MoW7 (Im-3m) by r2SCAN -> 5d-projected electron count per W site in the occupied bands 4.9, DOS-weighted average of E − E_F over occupied W 5d states -3.22 eV, 4d-projected electron count per Mo site in the occupied bands 5.2, DOS-weighted average of E − E_F over occupied Mo 4d states -3.16 eV
ScBaLiCl6 (P-31c) by r2SCAN+rVV10 -> 5p-projected electron count per Ba site in the occupied bands 6.0, normalized first moment of the occupied Ba 5p projected density of states about the VBM -10.40 eV, 3d-projected electron count per Sc site in the occupied bands 1.5, 3p-projected electron count per Cl site in the occupied bands 5.6, normalized first moment of the occupied Cl 3p projected density of states about the VBM -1.10 eV
BiNiSr2N (P4/mmm) by r2SCAN -> 3d-projected electron count per Ni site in the occupied bands 8.7, DOS-weighted average of E − E_F over occupied Ni 3d states -2.07 eV, 6s-projected electron count per Bi site in the occupied bands 1.8, DOS-weighted average of E − E_F over occupied Bi 6s states -10.49 eV, 6p-projected electron count per Bi site in the occupied bands 4.4, DOS-weighted average of E − E_F over occupied Bi 6p states -1.96 eV
C12H14CuN4O4 (P21) by r2SCAN+rVV10 -> 2p-projected electron count per N site in the occupied bands 3.4, normalized first moment of the occupied N 2p projected density of states about the VBM -5.57 eV, 1s-projected electron count per H site in the occupied bands 0.7, normalized first moment of the occupied H 1s projected density of states about the VBM -6.09 eV
AuPdRhLa (Pmmm) by r2SCAN -> 4d-projected electron count per Pd site in the occupied bands 9.3, DOS-weighted average of E − E_F over occupied Pd 4d states -2.57 eV, 5d-projected electron count per Au site in the occupied bands 9.6, DOS-weighted average of E − E_F over occupied Au 5d states -4.44 eV
W2PuNaO8 (I-4) by r2SCAN+U -> 2p-projected electron count per O site in the occupied bands 4.8, normalized first moment of the occupied O 2p projected density of states about the VBM -4.46 eV
WO2F2 (Pmc21) by r2SCAN+rVV10 -> 5d-projected electron count per W site in the occupied bands 2.9, normalized first moment of the occupied W 5d projected density of states about the VBM -4.56 eV, 2p-projected electron count per O site in the occupied bands 4.8, normalized first moment of the occupied O 2p projected density of states about the VBM -2.65 eV, 2p-projected electron count per F site in the occupied bands 5.4, normalized first moment of the occupied F 2p projected density of states about the VBM -3.20 eV
MnU3Sb5 (P6_3/mcm) by r2SCAN -> 6d-projected electron count per U site in the occupied bands 2.6, 5f-projected electron count per U site in the occupied bands 3.1, DOS-weighted average of E − E_F over occupied U 5f states -0.73 eV, 3d-projected electron count per Mn site in the occupied bands 5.5, DOS-weighted average of E − E_F over occupied Mn 3d states -3.54 eV, 5s-projected electron count per Sb site in the occupied bands 1.5
V2TiB2 (P4/mbm) by r2SCAN -> 3d-projected electron count per Ti site in the occupied bands 2.9, DOS-weighted average of E − E_F over occupied Ti 3d states -1.60 eV, 3d-projected electron count per V site in the occupied bands 3.9, DOS-weighted average of E − E_F over occupied V 3d states -1.74 eV, 2p-projected electron count per B site in the occupied bands 2.7, DOS-weighted average of E − E_F over occupied B 2p states -3.31 eV
GaPt2Ge (P2_1/m) by r2SCAN -> 5d-projected electron count per Pt site in the occupied bands 8.9, DOS-weighted average of E − E_F over occupied Pt 5d states -3.98 eV, 4s-projected electron count per Ga site in the occupied bands 1.2, DOS-weighted average of E − E_F over occupied Ga 4s states -7.07 eV, 4p-projected electron count per Ga site in the occupied bands 2.1, DOS-weighted average of E − E_F over occupied Ga 4p states -4.11 eV
Co3Zr2Sc2 (I2_13) by r2SCAN -> 3d-projected electron count per Sc site in the occupied bands 1.9, DOS-weighted average of E − E_F over occupied Sc 3d states -1.97 eV, 4d-projected electron count per Zr site in the occupied bands 3.2, DOS-weighted average of E − E_F over occupied Zr 4d states -2.45 eV, 3d-projected electron count per Co site in the occupied bands 7.9, DOS-weighted average of E − E_F over occupied Co 3d states -2.09 eV
PtRhFeNb (Pmmm) by r2SCAN -> 5d-projected electron count per Pt site in the occupied bands 8.9, DOS-weighted average of E − E_F over occupied Pt 5d states -4.44 eV
C14H21N3OS (P-1) by r2SCAN+rVV10 -> 2p-projected electron count per C site in the occupied bands 2.9, normalized first moment of the occupied C 2p projected density of states about the VBM -4.43 eV, 1s-projected electron count per H site in the occupied bands 0.7, normalized first moment of the occupied H 1s projected density of states about the VBM -5.42 eV, 2p-projected electron count per O site in the occupied bands 4.7, normalized first moment of the occupied O 2p projected density of states about the VBM -3.41 eV
VPaRbO4 (Imma) by r2SCAN+U -> 4p-projected electron count per Rb site in the occupied bands 5.9, normalized first moment of the occupied Rb 4p projected density of states about the VBM -10.67 eV, 6d-projected electron count per Pa site in the occupied bands 1.6, normalized first moment of the occupied Pa 6d projected density of states about the VBM -5.05 eV, 5f-projected electron count per Pa site in the occupied bands 1.6, normalized first moment of the occupied Pa 5f projected density of states about the VBM -3.52 eV
Pr7SiBr12 (R-3) by r2SCAN+rVV10 -> 5d-projected electron count per Pr site in the occupied bands 2.0, DOS-weighted average of E − E_F over occupied Pr 5d states -3.16 eV, 3p-projected electron count per Si site in the occupied bands 2.9, DOS-weighted average of E − E_F over occupied Si 3p states -1.95 eV, 4p-projected electron count per Br site in the occupied bands 5.3, DOS-weighted average of E − E_F over occupied Br 4p states -4.94 eV
YTl3I6 (C2) by r2SCAN+rVV10 -> 6s-projected electron count per Tl site in the occupied bands 2.0, normalized first moment of the occupied Tl 6s projected density of states about the VBM -4.05 eV, 6p-projected electron count per Tl site in the occupied bands 1.0, 4d-projected electron count per Y site in the occupied bands 1.8, 5p-projected electron count per I site in the occupied bands 5.3, normalized first moment of the occupied I 5p projected density of states about the VBM -1.69 eV